At the optPBE-vdW level, RbSrBiBr6 (space group P312) shows a cell volume V of 372.3 Å³ and a number of formula units Z of 1.

According to r²SCAN, KScVO4F (space group Pna21) has a cell volume V of 1055 Å³ and a number of formula units Z of 8.

According to PBEsol+SOC, Ra1 Te3 (space group #113) has a cell volume V of 275.8 Å³, a number of atoms in the cell of 8 and a volume per atom of 34.48 Å³.

According to r²SCAN, LiMgMn2Ge2 (space group P4mm) has a cell volume V of 102.8 Å³ and a number of formula units Z of 1.

At the DFT-LDA level, Ir1 Pd1 (space group #187) shows a cell volume V of 28.18 Å³ and a number of formula units Z of 1.

At the GGA-PBEsol level, Au2 Zn1 (space group #139) shows a cell volume V of 95.20 Å³ and a number of formula units Z of 2.

According to r²SCAN, Cu3 S2 Se2 V1 (space group #35) has a cell volume V (16 atoms) of 329.0 Å³.

According to HSE06+D3, Cl2 Hf1 Se2 (space group #12) has a cell volume V (Z = 4) of 468.4 Å³.

According to r2SCAN+U+rVV10, Br4 Ti1 Zr1 (space group #8) has a cell volume V of 306.2 Å³ and a number of formula units Z of 2.

According to MACE-MPA-0 (machine-learned potential), Ba4 Ir1 Se6 (space group #167) has a cell volume V (hexagonal axes, Z = 6) of 2099 Å³.

At the GGA-PBEsol level, KScTe4 (space group P4/nbm) shows a cell volume V (Z = 2) of 373.5 Å³ and a volume per atom of 31.12 Å³.

At the r²SCAN level, Pt1 Rh3 Si4 Y2 (space group #129) shows a cell volume V (Z = 2) of 329.8 Å³.

At the r2SCAN+D3(BJ) level, WVS4 (space group Cm) shows a cell volume V of 208.4 Å³ and a number of formula units Z of 2.

According to PET-OMAD-S (machine-learned potential), Br1 Cl1 Cu2 (space group #38) has a cell volume V of 137.1 Å³, a number of atoms in the cell of 8 and a volume per atom of 17.14 Å³.

At the GGA-PBE level, Ag1 Br4 Cu3 (space group #215) shows a cell volume V (Z = 1) of 203.9 Å³.

At the HSE level, Cd2 In1 K1 Se4 (space group #121) (remark: doubtful: it relaxed to a cell whose proportions differ from the given one's by over 8%) shows a cell volume V of 507.5 Å³ and a number of atoms in the cell of 16.

At the r2SCAN+rVV10 level, As2 Ge1 K2 (space group #72) shows a cell volume V of 603.6 Å³, a number of atoms in the cell of 20 and a volume per atom of 30.18 Å³.

At the r²SCAN level, CdCrO4 (space group Cmcm) shows a cell volume V of 343.9 Å³ and a number of formula units Z of 4.

At the rigid-ion Morse (force field) level, rock salt zinc monoxide shows a cell volume V (Z = 4) of 72.43 Å³.

At the GGA-PBEsol level, As1 Ba3 I1 Se2 Sr1 (space group #6) shows a cell volume V (Z = 1) of 286.6 Å³.

At the PET-MAD-S 1.6 (machine-learned potential) level, Al2 B2 P3 Sb1 (space group #160) shows a cell volume V (hexagonal axes, 24 atoms) of 424.6 Å³ and a volume per atom of 17.69 Å³.

At the r²SCAN level, CsCl-type LaZn (space group #221) shows a cell volume V (Z = 1) of 52.88 Å³.

According to GGA-PBEsol, Co1 Ta4 (space group #72) has a cell volume V (Z = 4) of 329.9 Å³.

According to GGA-PBEsol, In6Ga4As5P3Sb2 (space group Cm) has a cell volume V of 1053 Å³, a number of formula units Z of 2 and a volume per atom of 26.32 Å³.

According to PET-MAD-S 1.6 (machine-learned potential), Nb3 Ru4 Ta1 (space group #65) has a cell volume V of 253.6 Å³ and a number of formula units Z of 2.

According to GGA-PBEsol, Ca2 In1 (space group #189) has a cell volume V (Z = 3) of 286.2 Å³ and a volume per atom of 31.80 Å³.

At the PET-OMat-S (machine-learned potential) level, In2GaAl3As6 (space group P3m1) shows a cell volume V of 306.2 Å³, a number of atoms in the cell of 12 and a volume per atom of 25.52 Å³.

According to r²SCAN, Cd1 Mg1 N2 Rh2 (space group #123) has a cell volume V of 81.51 Å³ and a number of formula units Z of 1.

According to mBEEF, HfZrCN (space group I41md) has a cell volume V of 193.6 Å³ and a number of formula units Z of 4.

According to r2SCAN+rVV10, Ag2 K1 S4 Sb1 (space group #121) has a cell volume V (16 atoms) of 393.6 Å³.

At the optB86b-vdW level, fluorite-type PtGa$_{2}$ shows a cell volume V of 212.1 Å³ and a number of formula units Z of 4.

According to DFT-LDA, dimercury difluoride (space group #139) (remark: doubtful: it relaxed to a cell whose proportions differ from the given one's by over 8%) has a cell volume V of 128.9 Å³ and a number of atoms in the cell of 8.